First-principles data

## ordered CdTe0.25Se0.75 (P-43m, #215)
GGA-PBE results
ΔH_mix relative to CdTe (F-43m) and CdSe (F-43m): 10.85 meV per atom